Simulation summary

Formula; Space group; Functional; Result
Th3Ni4I; P-6m2; r²SCAN+rVV10; formation enthalpy -0.5 eV per atom
TiS2I2; C2/m; r²SCAN+rVV10; formation enthalpy -0.9 eV per atom
Cd2LaSbO6; R3; a calculation of effective masses (r²SCAN on HSE06's structure, without spin-orbit coupling); "mean hole effective mass mh* 4.15 mₑ; electron density-of-states effective mass 0.34 mₑ; electron effective mass in the lightest direction 0.33 mₑ; heaviest principal electron mass 0.36 mₑ; energy separation to the next conduction band at the CBM 2.88 eV; density of states effective mass of holes mdh 13.22 mₑ"
GeIrSe; P21/c; r²SCAN+rVV10; "maximum eigenvalue of the hole effective-mass tensor 0.93 mₑ; energy separation between the highest and second-highest valence bands at the VBM k-point 0.64 eV; smallest splitting between the lowest and next conduction bands near the conduction band minimum 0.67 eV; minimum VB1–VB2 splitting over states near the VBM 0.00 eV; absolute CBM offset between spin channels 0.00 eV; energy separation between the VBM and the opposite-spin valence band edge 0.00 eV"